crystal  space group  functional  result
Mg-Ni-Ag compound Mg₆Ni₂Ag  C2/m, No. 12  PBEsol+DMFT  γ 10.656 mJ/(mol K²)
Pt3Cu12Au  P4/mmm  r²SCAN  E_hull 0.0 meV per atom; energy of cohesion 4.34 eV/atom; N(EF) 0.29 per eV per atom; γ_band 11.0 mJ/(mol K²); volumetric mass density 12.7 g cm⁻³; formation enthalpy with spin-orbit coupling -0.130 eV/atom
vanadium rhenium nitride (V₅ReN₃)  Cm, No. 8  a learned potential, harmonic, at constant volume, without any electrons' part, on a structure that the potential relaxed and DFT didn't  harmonic vibrational heat capacity at T = 298 K using a machine-learning force field (MLFF) 170.1 J/(mol K)
GeO₄Ti  I4̄m2, No. 119  r²SCAN  phonon contribution to the entropy (T = 50 K) 2.4 J/(mol K); phonon contribution to the entropy (T = 100 K) 15.6 J/(mol K); phonon contribution to the entropy (T = 200 K) 52.8 J/(mol K); phonon contribution to the entropy (T = 298 K) 90.0 J/(mol K); phonon contribution to the entropy (T = 600 K) 175.8 J/(mol K); phonon contribution to the entropy (T = 1000 K) 247.2 J/(mol K)
Ru-Cu compound RuCu  P4/mmm, No. 123  PET-OMAD-S (machine-learned potential)  lowest optical-branch frequency at the BZ center (negative for an imaginary mode) 148.2 cm⁻¹; average linear thermal expansion coefficient at 300 K 7.898 ×10⁻⁶ K⁻¹; Grüneisen parameter at 300 K 1.675; heat capacity Cp at 300 K 47.92 J/(mol K); S(298.15 K) 67.96 J/(mol K)
anti-CdI2-type OTi₂  -  r²SCAN  isobaric heat capacity at 300 K 63.3 J/(mol K); specific heat c at T = 300 K 0.567 J g⁻¹ K⁻¹; molar electronic heat capacity Ce 0.6 J/(mol K)
Fe-Ir compound FeIr₂  P3̄m1, No. 164  PBEsol+DMFT  γ 28.497 mJ/(mol K²)
Ca2Pt2Ge  C2/c  r²SCAN  phonon contribution to the entropy (T = 50 K) 24.5 J/(mol K); phonon contribution to the entropy (T = 100 K) 72.5 J/(mol K); phonon contribution to the entropy (T = 200 K) 145.0 J/(mol K); phonon contribution to the entropy (T = 298 K) 191.5 J/(mol K); phonon contribution to the entropy (T = 600 K) 277.0 J/(mol K); phonon contribution to the entropy (T = 1000 K) 340.0 J/(mol K)